crystal, space group, theory, result
C₃H₅N₃O₈, "Cmc2₁, no. 36", r²SCAN+rVV10, nearest neighbours (C–H) 1.09 Å; nearest neighbours (O–N) 1.20 Å
Mg₂Rh₂B, "Cmmm, no. 65", DFT (r2SCAN), nearest neighbours (Rh–B) 2.04 Å; nearest neighbours (Mg–B) 2.39 Å
Y₁₁Rh₄Zn₉, "Cmmm, no. 65", DFT (r2SCAN), nearest neighbours (Rh–Zn) 2.70 Å; nearest neighbours (Y–Rh) 2.82 Å; nearest neighbours (Zn–Zn) 2.91 Å; nearest neighbours (Y–Zn) 3.02 Å
Rb3La3NpS8, R-3m, r²SCAN+rVV10, nearest neighbours (Np–S) 2.73 Å; nearest neighbours (La–S) 2.88 Å; nearest neighbours (Rb–S) 3.36 Å
LaY, R3m, DFT (r2SCAN), nearest neighbours (Y–Y) 3.60 Å; nearest neighbours (La–Y) 3.65 Å
CaYAuTe₃, "P2₁/m, no. 11", r²SCAN+rVV10, nearest neighbours (Au–Te) 2.76 Å; nearest neighbours (Y–Te) 3.03 Å; nearest neighbours (Ca–Te) 3.20 Å
In₂SBr, "C2/m, no. 12", r²SCAN+rVV10, nearest neighbours (In–S) 2.53 Å; nearest neighbours (In–Br) 3.01 Å
VW₆Cr, "Cmmm, no. 65", DFT (r2SCAN), nearest neighbours (V–W) 2.69 Å; nearest neighbours (W–Cr) 2.69 Å; nearest neighbours (W–W) 2.69 Å
NaCuCl3, P-1, r²SCAN+U+rVV10, nearest neighbours (Cu–Cl) 2.27 Å; nearest neighbours (Na–Cl) 2.68 Å
lanthanum(III) telluride, "Pnma, no. 62", r²SCAN+rVV10, nearest neighbours (La–Te) 3.22 Å
PaPuV2O8, P1, r²SCAN+U, nearest neighbours (V–O) 1.83 Å; nearest neighbours (Pa–O) 2.15 Å; nearest neighbours (Pu–O) 2.25 Å
Ca₃Rh₂Bi₄, "C2/m, no. 12", r²SCAN+rVV10, nearest neighbours (Rh–Bi) 2.68 Å; nearest neighbours (Ca–Rh) 2.99 Å; nearest neighbours (Ca–Bi) 3.24 Å